At the r2SCAN level, Tl4MnS3 (P-3m1) shows a unit cell volume (8 atoms) of 221.8 Å³.